| formula | symmetry | case | theory | remark | result |
|---|---|---|---|---|---|
| FeCoPI | - | sheet, +1% biaxial strain in its plane | rSCAN | doubtful | electron work function 3.14 eV |
| monoclinic BaGaH$_5$ | P2$_1$ | - | r2SCAN meta-GGA | - | hole effective mass along the b axis 0.86 m₀; hole effective mass at 4° from the a axis 1.1 m₀; effective mass of holes at 4° to the ab-plane normal 1.4 m₀ |
| monoclinic CuPrS2 | P21/c | - | r2SCAN meta-GGA | 4f levels left out | energy above the convex hull 0.0 meV atom⁻¹; density 5.49 g cm⁻³ |
| tetragonal Sr$_2$MnPt$_3$Ge$_4$ | P$\bar{4}$m2 | - | r2SCAN meta-GGA | - | number of electrons in occupied 4p states per Ge atom 3.1; mean energy of the filled germanium 4p states measured from the Fermi level -3.30 eV |